First-principles data

Q: What does GGA-PBEsol give for Ra₂SrSe₃ in Immm, No. 71?
A: The cell volume is 426.3 Å³ and the number of formula units Z is 2.